Simulation summary

Task: estimate the r2SCAN with HSE06 band edges result for V(O) in 2H-CuAlO2 [No. 194] (remark: further charges may be stable).
Answer: number of unpaired electrons per defect of charge +2 0.00, number of unpaired electrons per defect of charge +1 1 and number of unpaired electrons per defect of charge 0 0.00

Q: What does DFT-r2SCAN give for AgPt2S4 [No. 10]?
A: The distance to the convex hull is 0.0 meV per atom, the cohesive energy per atom is 4.12 eV/atom, the density ρ is 7.63 g/cc and the formation enthalpy with spin-orbit coupling is -0.397 eV/atom.

Q: What does r2SCAN+U give for Bi2CoRuO8 [Cmmm]?
A: The arithmetic mean of the phonon frequencies is 325 cm⁻¹, the θD (from mean phonon frequency) is 624 K, the width of the largest phonon bandgap is 42 cm⁻¹, the energy of zero-point lattice vibrations is 60.5 meV per atom and the gravimetric heat capacity at constant volume (298 K) is 0.337 J g⁻¹ K⁻¹.

Q: What does DFT-r2SCAN give for Cr3CoPd12 [No. 123]?
A: The net magnetization is 0.0 Bohr magnetons per atom.

Task: estimate the r2SCAN+rVV10 result for C10H9BrO3 [No. 4].
Answer: electron effective mass m* parallel to the reciprocal axis a* 1.5 m_0, electron m* (∥ b) 1.5 m_0 and electron effective mass along c 6.3 m_0

In the lab, ThS (Fm-3m) shows a formation enthalpy of -94.5 kcal/mol (single crystal, 298 K).
Q: What does PET-OMATPES (a learned potential that was trained on r2SCAN), at its own relaxed structure and not DFT's give for NaCl-type ThS?
A: The formation enthalpy is -2.0 eV/atom.

Task: estimate the DFT-r2SCAN result for HoB2C2 [No. 127].
Answer: ωp 5.3 eV, root mean square electron velocity on the Fermi surface 0.80 ×10⁶ m/s, electronic density of states N(EF) for both spin directions 0.17 per eV per atom, dimensionless electron–phonon coupling (EPC) strength λ 0.51, electron–phonon transport coupling constant λtr 0.54 and λtr-weighted median phonon energy 36 meV

Measurements on Bi2ZnB2O7 (phase not stated) find a band gap of 3.03 eV.
Q: What does r2SCAN0 give for Bi2ZnB2O7 [No. 32] (geometry: r2SCAN)?
A: The calculated E_gap is 4.7 eV.